Task: estimate the r²SCAN result for Na3Pb2NbS6 (C2/m).
Answer: mean Bader charge on sodium atoms 0.87 e, mean Bader charge on lead atoms 1.09 e, mean Bader charge on niobium atoms 2.08 e and mean Bader charge on sulfur atoms -1.14 e

Task: estimate the r²SCAN result for EuSi2 (I41/amd).
Answer: K0 66 GPa

Q: What does HSE06+D3(BJ) give for V2CS2 (P-3m1)?
A: The computed VBM–CBM gap is 0.0 eV.

Q: What does r²SCAN give for KPaOS2 (P4/mmm)?
A: The mean Bader charge on potassium atoms is 0.84 e, the mean Bader charge on protactinium atoms is 2.64 e, the mean Bader charge on oxygen atoms is -1.17 e and the mean Bader charge on sulfur atoms is -1.15 e.

Q: What does HSE give for glassy Al–La–Si–Ti–O (19.5 at.% Al, 14.4 at.% La, 3.1 at.% Si, 1.9 at.% Ti and 61 at.% O) (remark: a learned potential made the glass)?
A: The computed band gap Eg including band-tail states is 4.84 eV.

Q: What does r²SCAN give for R-phase bismuth ferrite?
A: The max. AM spin splitting is 0.23 eV, the mean altermagnetic band splitting is 0.043 eV and the energy of the lowest non-altermagnetic order relative to the lowest altermagnetic order is 74.5 meV per magnetic atom.

Q: What does r2SCAN+rVV10 give for glassy Si–Ba–O–N (35.7 at.% Si, 2.7 at.% Ba, 37 at.% O and 24.7 at.% N) (remark: a learned potential made the glass; this method failed its lab check; its conductivities tend to be low)?
A: The thermal conductivity (Allen-Feldman, 300 K) is 0.921 W m-1 K-1 and the thermal diffusivity (300 K) is 0.506 mm²/s.

Task: estimate the r²SCAN result for Mg2YSi2 (P4/mmm) (+0.8% biaxial strain parallel to (001)).
Answer: V/N 20 Å3/atom

Task: estimate the r2SCAN+SOC result for CaPt2(10-10) surface (P63/mmc) (13.9 Å thick).
Answer: density of states within about 0.2 eV of the Fermi energy 0.608 states/eV per atom

Task: estimate the r²SCAN result for Na2Co12Si7 (P-6).
Answer: largest atomic magnetic moment 1.25 μB, spontaneous magnetization 0.00 T, absolute DOS spin polarization at EF 0.00 % and energy advantage of parallel spin alignment over the best alternative arrangement -10 meV per magnetic atom

Q: What does r²SCAN give for Sc3RhGa3Sn2 (P-62m) (remark: metallic, and in good metals electrons carry most of the heat)?
A: The B/G ratio is 1.68, the longitudinal wave speed cL is 4.96 km s⁻¹, the transverse wave speed cT is 2.86 km s⁻¹, the average acoustic velocity is 3.17 km s⁻¹, the Debye temperature TD is 352 K and the lower limit of lattice thermal conductivity is 0.82 W m-1 K-1.

Q: What does r²SCAN give for LaPd3S4 (Pm-3n)?
A: The K0 is 108 GPa.

Q: What does r²SCAN give for Mg6Ag5Al (Immm)?
A: The real relative permittivity (n² − k²) at 633 nm is -26 and the imaginary permittivity ε″ at 633 nm is 23.

Q: What does r²SCAN give for SrLaPd2In4 (Amm2)?
A: The 400–700 nm absorption cross section per volume of a sphere in water in the small-particle limit is 17 μm²/μm³ and the 700–1350 nm absorption cross section per volume of a sphere in water in the small-particle limit is 6.2 μm²/μm³.

Q: What does r²SCAN give for Ca2Pt2Zn3 (C2/m)?
A: The real relative permittivity (n² − k²) at 633 nm is -11 and the imaginary permittivity ε″ at 633 nm is 9.8.

Task: estimate the r²SCAN result for Zn3Ag (P-6m2) (on the lattice of Au3Ag).
Answer: intraband plasma frequency ωp (isotropic average) 8.622 eV, ωp (basal plane) 8.409 eV, c-axis Drude plasma frequency 9.033 eV, orientation-averaged ρλ product 9.251 10⁻¹⁶ Ω m², basal-plane ρλ 9.330 10⁻¹⁶ Ω m² and ρ × λ parallel to the c axis 9.098 10⁻¹⁶ Ω m²

Task: estimate the HSE06 with spin–orbit coupling result for electron transport in CsMo3Se3 (P63/m).
Answer: Seebeck coefficient (1e+18 cm⁻³ doping, 300 K) -1 uV/K, Seebeck coefficient (1e+19 cm⁻³ doping, 300 K) -5 uV/K and Seebeck coefficient (1e+21 cm⁻³ doping, 300 K) -18 uV/K

Task: estimate the r²SCAN result for SrNi2Rh (R3m).
Answer: imaginary part of the dielectric constant due to interband transitions at 3 eV 9.5 and imaginary part of the dielectric constant due to interband transitions at 5 eV 4.4

Q: What does SevenNet-0 (machine-learned potential) give for CoPd5 (P-62m)?
A: The Voigt–Reuss–Hill shear modulus is 40.39 GPa, the E_VRH is 112.3 GPa, the elastic stiffness c11 is 231.6 GPa, the elastic stiffness c12 is 158.1 GPa, the elastic stiffness c13 is 127.2 GPa and the elastic stiffness c33 is 255.8 GPa.

Q: What does r2SCAN+rVV10 give for C5H6N4O5 (P21/c)?
A: The occupation n_2p per N atom is 2.6 and the normalized first moment of the occupied N 2p projected density of states about the VBM is -6.78 eV.

Q: What does r2SCAN with HSE06 band edges give for the Fe vacancy in Ta2FePtSn2 (I-42d) (remark: further charges may be stable)?
A: The unpaired electron number in the q = +2 state is 0.00, the unpaired electron number in the q = +1 state is 1 and the unpaired electron number in the q = -1 state is 1.

Q: What does r²SCAN give for Sc3CoAl5 (Amm2)?
A: The imaginary part of the dielectric constant due to interband transitions at 0.5 eV is 44, the imaginary part of the dielectric constant due to interband transitions at 0.75 eV is 37, the imaginary part of the dielectric constant due to interband transitions at 1 eV is 28, the imaginary part of the dielectric constant due to interband transitions at 1.25 eV is 28, the imaginary part of the dielectric constant due to interband transitions at 1.5 eV is 28 and the imaginary part of the dielectric constant due to interband transitions at 2 eV is 22.

Q: What does r2SCAN+rVV10 give for BiScO4 (I41md)?
A: The K0 is 166 GPa.

Task: estimate the r²SCAN result for Bi3InS6 (Cmc21).
Answer: E_f -0.5 eV atom⁻¹

Q: What does r²SCAN give for KGdP4O12 (C2/c)?
A: The occupation n_3p per P atom is 1.1, the normalized first moment of the occupied P 3p projected density of states about the VBM is -5.74 eV, the occupation n_2p per O atom is 5.0 and the normalized first moment of the occupied O 2p projected density of states about the VBM is -2.86 eV.

Q: What does r²SCAN give for ScCrN2 (R-3m)?
A: The dE_g/dP is -6.4 meV/GPa, the computed V(dE_g/dV) is 1.53 eV, the computed hydrostatic deformation potential of the lowest direct gap (dE/d ln V) is 2.15 eV, the normalized volume derivative of the magnetic moment, (V/M)(dM/dV) is 0.55 and the bulk modulus of elasticity is 238 GPa.

Q: What does LDA give for an As atom occupying a Si lattice site in La3FeAl3Si2 (P31m) (substituted fraction x = 1/6)?
A: The density of states within about 0.4 eV of the Fermi energy is 0.546 states/eV per atom.

Task: estimate the optB88-vdW result for BaAlAsPO8 (P3m1) (remark: doubtful: it includes the strain energy of another functional's geometry).
Answer: energy relative to the composition-weighted average of BaAlP2O8 and BaAlAs2O8 in their P-3m1 forms 14.34 meV atom⁻¹

Task: estimate the r²SCAN result for Li5ScPd6 (Cmmm).
Answer: Sc-site Vzz 0.30 ×10²¹ V/m², EFG asymmetry parameter η at the Sc site 0.28, magnitude of CQ(Sc) 1.59 MHz and highest NQR transition frequency for Sc 0.337 MHz

Q: What does r2SCAN with HSE06 band edges give for S vacancy in Sr3B2S6 (C2/c) (site 8f at 0.07 0.2 0.93)?
A: The zero-phonon line (ZPL) for electron capture at q = +2 is 1.69 eV and the configuration-coordinate crossing-point barrier for electron capture by the +2 charge state is 0.09 eV.

Task: estimate the r²SCAN result for Ta2GeSi3 (P4mm).
Answer: V/N 15 Å3/atom

Task: estimate the r2SCAN+U result for Cu7Mn11O24 (C2/m).
Answer: occupation n_3d per Cu atom 9.6, normalized first moment of the occupied Cu 3d projected density of states about the VBM -2.04 eV, occupation n_3d per Mn atom 4.9, normalized first moment of the occupied Mn 3d projected density of states about the VBM -5.02 eV, occupation n_2p per O atom 5.0 and normalized first moment of the occupied O 2p projected density of states about the VBM -4.90 eV